DFT results

Ga7Zn5Ba (space group Imm2)
functional: r2SCAN
CIELAB lightness: 92
colour parameter a*: 0.00
b* (CIELAB color): -1
C*ab: 1

Bi2In6Ca (space group C2/m)
functional: r2SCAN+rVV10
CIELAB lightness: 89
colour parameter a*: -1
b* (CIELAB color): 1
C*ab: 1

Sn3Au2Sr2 (space group Cmcm)
functional: r2SCAN
CIELAB lightness: 78
colour parameter a*: -3
b* (CIELAB color): 0.00
C*ab: 3

Ru2ScB3 (space group Cmcm)
functional: r2SCAN
CIELAB lightness: 78
colour parameter a*: -2
b* (CIELAB color): 0.00
C*ab: 2